r2SCAN, harmonic predicts that Ruddlesden-Popper Mo2Sr3O7 has a lowest optical phonon at Γ (negative if imaginary) by r2SCAN of 82 cm⁻¹, a highest phonon at Γ without the LO shift by r2SCAN of 652 cm⁻¹, a lowest phonon among the waves that double the cell (negative if imaginary) by r2SCAN of -11 cm⁻¹ and a top of the phonon spectrum by r2SCAN of 683 cm⁻¹.